DFT results

AgSb2Se3Br (P21/m) by r2SCAN+rVV10 => conventional cell volume 370.4 Å³, number of atoms in the cell 14
Hf2ZrTiSi4 (Pmm2) by r²SCAN => conventional cell volume 136.4 Å³, number of formula units Z 1, volume per atom 17.05 Å³
CsCrF3 (I4/mcm, #140) by r2SCAN+U => conventional cell volume 337.2 Å³, number of formula units Z 4
AuCrSnTe5 (Pm, #6) by r2SCAN+rVV10 => conventional cell volume (16 atoms) 462.6 Å³
GaS (R-3m) by r2SCAN+D3(BJ) => conventional cell volume (hexagonal axes) 258.1 Å³, number of atoms in the cell 12
simple cubic Ge (Pm-3m) by LDA => conventional cell volume 18.76 Å³, number of atoms in the cell 1, volume per atom 18.76 Å³
ilmenite-type LiNbO3 by vdW-DF-cx => conventional cell volume (hexagonal axes) 334.4 Å³, number of atoms in the cell 30
LuTaC (R3m) by r2SCAN+rVV10 => conventional cell volume (hexagonal axes, 9 atoms) 145.1 Å³